DFT results

formula & functional & remark & log10 of the maximum achievable doping in cm⁻³ \\
\hline
GaSb doped to 10^18.4 cm⁻³ with beryllium and grown at 450 °C with the anion chemical potential a fraction 0.55 of the way from the anion-poor to the anion-rich limit & r2SCAN & in holes, at the solubility limit & 20.18 \\